Calculated properties

1. La3AgAu in Cmcm: DFT-r2SCAN distance to the convex hull 41 meV atom⁻¹, crystal binding energy relative to isolated atoms 4.06 eV/atom, electronic density of states at the Fermi level N(E_F) 0.88 per eV per atom, γ_bare 10.40 mJ/(mol K²), mass per unit volume 8.07 g/cc, formation energy per atom including spin-orbit coupling -0.454 eV/atom
2. TiRh5Ga4 in P4/mmm: DFT-r2SCAN distance to the convex hull 55 meV atom⁻¹, crystal binding energy relative to isolated atoms 5.09 eV/atom, electronic density of states at the Fermi level N(E_F) 0.38 per eV per atom, γ_bare 8.9 mJ/(mol K²), mass per unit volume 10.14 g/cc